First-principles data

r2SCAN run on ZrCo6Sn6 (P6/mmm) finished: energy above the ground-state hull = 125 meV atom⁻¹, cohesive energy = 4.12 eV atom⁻¹, DOS at EF = 0.34 per eV per atom, Sommerfeld parameter γ from the bare DOS at EF = 10.4 mJ/(mol K²), ρ = 9.06 g/cm3, DFT+SOC formation energy = 0.005 eV atom⁻¹
r2SCAN run on TiMnFeSi (F-43m) finished: energy above the ground-state hull = 101 meV atom⁻¹, cohesive energy = 4.72 eV atom⁻¹, DOS at EF = 0.73 per eV per atom, Sommerfeld parameter γ from the bare DOS at EF = 6.92 mJ/(mol K²), ρ = 6.72 g/cm3
r2SCAN+rVV10 run on Tl2U3Te6 (C2/m) finished: cohesive energy = 4.30 eV atom⁻¹, DOS at EF = 0.46 per eV per atom, Sommerfeld parameter γ from the bare DOS at EF = 12.0 mJ/(mol K²), ρ = 7.60 g/cm3, DFT+SOC formation energy = -0.832 eV atom⁻¹
r2SCAN run on V7Ni (Im-3m) finished: energy above the ground-state hull = 33 meV atom⁻¹, cohesive energy = 4.72 eV atom⁻¹, DOS at EF = 0.94 per eV per atom, Sommerfeld parameter γ from the bare DOS at EF = 17.68 mJ/(mol K²), ρ = 6.71 g/cm3